Calculated properties

trigonal PdTe₂(0001) deposited on tetragonal LaSF(001); r2SCAN+rVV10 (remark: this method failed a lab check: work of separation); work of separation 0.326 J/m2
Ba₂Zn₄Ga₃Si [P4̄m2]; DFT (r2SCAN); imaginary part of the interband dielectric function at 3 eV 15; imaginary part of the interband dielectric function at 5 eV 5.7
FePt₃ [Pmmn]; DFT (r2SCAN); number of 3d electrons per iron atom in filled states 6.4; mean energy of the filled iron 3d states measured from the Fermi level -3.85 eV; number of 5d electrons per platinum atom in filled states 9.0; mean energy of the filled platinum 5d states measured from the Fermi level -3.54 eV
NiRhGa2 [P4/mmm]; DFT (r2SCAN); ρλ product along the least favorable axis 11.9 ×10⁻¹⁶ Ω m²
Sn₃O₄ [Pbam], T = 600 K; DFT (r2SCAN); a-axis κph within one 100 nm crystallite 1.0 W/(m K); intragranular κ_lat along the b axis (grain size 100 nm) 1.8 W/(m K); c-axis lattice thermal conductivity of a single 100 nm grain 4.6 W/(m K)
orthorhombic AlInN₂(010) [wurtzite (10-10)] on orthorhombic LaBO₃(101); r2SCAN+rVV10 with HSE06 band edges; VBO (film relative to the substrate) 1.71 eV; CBO (film relative to the substrate) -2.51 eV
HfTiCo₂B₆ [Amm2], superlattice with a 1 + 1 repeat; PBEsol+DMFT; largest long-lived d-shell local moment in the paramagnetic state 0.084 μB; max. instantaneous d moment 1.549 μB; quasi-particle mass in units of the bare band mass 1.199
Au2TeS [Cm]; HSE06 + SOC; intrinsic thermopower along the most conductive direction at room temperature -9 μV K⁻¹; intrinsic thermopower along the most conductive direction at 600 K -20 μV K⁻¹; intrinsic thermopower along the most conductive direction at 900 K -25 μV K⁻¹; 300 K undoped thermopower along the axis of second-highest σ -51 μV K⁻¹; 600 K undoped thermopower along the axis of second-highest σ -57 μV K⁻¹; 900 K undoped thermopower along the axis of second-highest σ -56 μV K⁻¹
CaLaCrTiO₆ [Pc], T = 300 K; r2SCAN+U; cutoff frequency for 50% of the phonon heat transport 63 cm^-1; cutoff frequency for 90% of the phonon heat transport 277 cm^-1
NaSr₃Nb₆W₃Te₃O₃₆ [P1]; DFT (r2SCAN); net spin moment 0.02 μB/atom
CaLa₂Te₄ [I4̄2d]; DFT (r2SCAN); ΔEf -1.87 eV/atom
Sc₂ZrGaC [P4/mmm]; DFT (r2SCAN); width of the hyperbolic frequency range 0.05 eV; average interband ε₂ between 800 and 2500 nm 4.6
Ag₄TiS₄ [I4̄2m]; r2SCAN+rVV10; ΔEf -0.56 eV/atom
rock-salt CaS, point defect N_S; r2SCAN with HSE06 band edges (remark: further charges may be stable); (2+/0) transition level above the valence band 0.59 eV; (2+/0) transition level below the conduction band 2.82 eV; acceptor ionization energy (0/-) 1.41 eV; (0/-) acceptor level below the conduction band 2.01 eV
CrPSe₄ [C2/m]; r2SCAN+rVV10; sliding barrier ΔE_slide 4.54 meV Å⁻²; interlayer sliding barrier (at the harder gap if there are two) 4.54 meV Å⁻²
Ti₃Co₅ [Cmmm], +1% [001] uniaxial strain, lateral dimensions fixed; DFT (PBEsol); average nearest-neighbour interatomic distance 2.438 angstrom; shortest Co–X distance (X in the first shell) 2.396 angstrom; maximum first-shell bond length around cobalt 2.784 angstrom
Mn₈CN [Fm3̄m]; hybrid DFT (HSE06); min. optical phonon freq. at Γ (imag. as negative) 107.0 cm^-1
Y2AlGe2 [Immm]; DFT (r2SCAN); EFG Vzz (Ge) 11.4 ×10²¹ V/m²; Ge-site field-gradient asymmetry parameter 0.69; abs(CQ) for Ge 54.0 MHz; highest zero-field quadrupole resonance frequency of the Ge nuclei 8.64 MHz
InAu₃Sn [Pmmn]; DFT (PBEsol); average volume per atom 20.6 Å^3/atom
AuPbSb [F4̄3m]; PET-OMat-S (machine-learned potential); min. optical phonon freq. at Γ (imag. as negative) 57.00 cm^-1
RhPd2Sb4 [C2/m]; DFT (r2SCAN); EFG Vzz (Rh) -2.21 ×10²¹ V/m²; Rh-site field-gradient asymmetry parameter 0.80; EFG Vzz (Pd) -2.59 ×10²¹ V/m²; Pd-site field-gradient asymmetry parameter 0.78; abs(CQ) for Pd 41.3 MHz; highest zero-field quadrupole resonance frequency of the Pd nuclei 11.3 MHz
SnSeCl [P1̄]; r2SCAN+rVV10; average volume of tin atoms by Bader partitioning 23.1 Å3; average volume of selenium atoms by Bader partitioning 36.2 Å3; average volume of chlorine atoms by Bader partitioning 33.8 Å3
alpha-PbO2-type GeO₂; hybrid DFT (HSE06); net spin moment 0.00 μB/atom
Cd₂SnSe₂S₂ [Fmm2]; DFT (LDA); ΔEf -0.49 eV/atom